Calculated properties

According to DFT-PBEsol, FeIr$_{2}$Ti$_{3}$ (P4/mmm) has a conventional cell volume (Z = 1) of 83.36 Å³.

According to r2SCAN+U, LiFe2AsO6 (R3) has a unit cell volume (hexagonal axes, Z = 3) of 289.2 Å³.

At the DFT-HSE06 level, IrMo$_{4}$Ni$_{2}$Rh (P4/mmm) shows a volume of the conventional unit cell of 108.8 Å³, a number of atoms in the cell of 8 and a volume per atom of 13.60 Å³.

At the MACE-MPA-0 (machine-learned potential) level, ordered Sn$_{0.5}$Ge$_{0.25}$Si$_{0.25}$O$_{2}$ (C2) shows a conventional cell volume (24 atoms) of 436.5 Å³.

At the PET-OMat-S (machine-learned potential) level, I$_{5}$LaSr (C2/c) shows a volume of the conventional unit cell of 1123 Å³, a number of formula units Z of 4 and a volume per atom of 40.09 Å³.

According to DFT-PBEsol, BaCa3Se4 (Imma) has a volume of the unit cell (32 atoms) of 902.8 Å³.

According to AM05, Ag$_{2}$Ba$_{4}$CCo$_{2}$N (I4/mmm) has a unit cell volume of 470.3 Å³, a number of formula units Z of 2 and a volume per atom of 23.52 Å³.

At the DFT-r2SCAN level, Hf$_{2}$O$_{8}$TiV (Imm2) shows a conventional cell volume (24 atoms) of 270.6 Å³.